PET-OMAD-S (machine-learned potential) run on FeB-type TiSi (Pnma) finished: volume of the conventional unit cell (8 atoms) = 116.0 Å³, volume per atom = 14.51 Å³
r2SCAN meta-GGA run on Mg4RbSb3 (P4/mmm) finished: volume of the conventional unit cell (8 atoms) = 251.1 Å³
r2SCAN meta-GGA run on LiBH4 (P42/m) finished: volume of the conventional unit cell (Z = 4) = 205.9 Å³
r²SCAN+rVV10 run on TiI2F2 (I4/mmm) finished: volume of the conventional unit cell = 254.1 Å³, number of atoms in the cell = 10